DFT results

Q: What does r²SCAN give for Hf3Cu4Sn4 [P-43m]?
A: The average volume per atom is 21 A^3/atom.